Simulation summary

Formula & Space group & Method & Cell volume [Å³] & Number of formula units Z \\
\hline
La$_4$Ir$_2$In$_5$ & P2/m & r2SCAN & 301.2 & 1 \\